DFT results

1. LiInCl2 in #46: HSE06 computed least direct gap 2.76 eV, computed band gap with spin-orbit coupling 2.66 eV